Computed values

monoclinic Ba2AmB2O6 [C2/m, No. 12]
functional: HSE
theoretical least direct gap: 0.60 eV